DFT results

- Fe5CoNi2 [I4/mmm, no. 139]: MEAM (force field) (remark: without LO-TO splitting) top optical phonon 276 cm⁻¹
- MgZnTe2 [I-42d], +1% biaxial strain in the (110) plane: PET-OMAD-S (machine-learned potential) (remark: without LO-TO splitting) top optical phonon 251 cm⁻¹
- TiV2Au [F-43m, no. 216]: SevenNet-0 (machine-learned potential) (remark: without LO-TO splitting) top optical phonon 168 cm⁻¹
- Ag2InGaSeTe3 [P1], at 2 GPa: MACE-MPA-0 (machine-learned potential) (remark: without LO-TO splitting) top optical phonon 214 cm⁻¹
- WTaAl2 [Cmmm, no. 65]: SevenNet-0 (machine-learned potential) (remark: doubtful: it relaxed to a cell whose proportions differ from the given one's by over 8%; without LO-TO splitting) top optical phonon 320 cm⁻¹
- aluminium monoxycarbide [P-4m2, no. 115], ε_biax = -1% in the (001) plane: DFT (r2SCAN) (remark: without LO-TO splitting) top optical phonon 827 cm⁻¹
- K2ThTeO6 [Fm-3m, no. 225]: DFT (r2SCAN) (remark: without LO-TO splitting) top optical phonon 794 cm⁻¹
- LaHgSbO [P4/nmm, no. 129]: MACE-MPA-0 (machine-learned potential) (remark: without LO-TO splitting) top optical phonon 350 cm⁻¹
- strontium metaphosphate [P2_1/c, no. 14]: DFT (r2SCAN) (remark: without LO-TO splitting) top optical phonon 1352 cm⁻¹
- tetragonal Fe3B [I-4]: DFT (r2SCAN) (remark: without LO-TO splitting) top optical phonon 548 cm⁻¹
- SrAgMgF6 [P4_2nm, no. 102]: DFT (r2SCAN) (remark: has imaginary modes; without LO-TO splitting) top optical phonon 511 cm⁻¹
- Sn2VF6 [C2/c, no. 15]: r²SCAN+U (remark: has imaginary modes; without LO-TO splitting) top optical phonon 431 cm⁻¹